crystal  space group  case  measured  theory  remark  result
Ge<sub>2</sub>SiAs<sub>3</sub>  #12  vacancy on the Si sublattice  -  r2SCAN+rVV10 with HSE06 band edges  further charges may be stable  emission width at 300 K (hole capture at charge -1) 0.24 eV
rhombohedral germanium monotelluride  -  -  linear thermal expansion coefficient 23 10⁻⁶/K (298 K)  r2SCAN+rVV10, quasi-harmonic to first order  -  mean linear thermal expansion at 300 K by r2SCAN 14.1 10⁻⁶/K; mean linear thermal expansion from 300 to 1000 K by r2SCAN 14.2 10⁻⁶/K; mean Grüneisen parameter at 300 K by r2SCAN 0.96; thermal pressure coefficient at 300 K by r2SCAN 1.43 MPa/K; thermal expansion along a at 300 K by r2SCAN 17.2 10⁻⁶/K; thermal expansion along b at 300 K by r2SCAN 17.2 10⁻⁶/K
Ta<sub>2</sub>TiB<sub>4</sub>  #71  -  -  DFT (r2SCAN)  -  interband ε2 (0.5 eV) 47; interband ε2 (0.75 eV) 39; interband ε2 (1 eV) 37; interband ε2 (1.25 eV) 31; interband ε2 (1.5 eV) 27; interband ε2 (2 eV) 20
La<sub>4</sub>As<sub>2</sub>SeS  #74  -  -  r2SCAN+rVV10  -  band centre from the Fermi level (filled shells, As 4p) -2.57 eV; electrons per atom (filled shells, Se 4p) 4.5; band centre from the Fermi level (filled shells, Se 4p) -4.29 eV; electrons per atom (filled shells, S 3p) 4.6; band centre from the Fermi level (filled shells, S 3p) -4.42 eV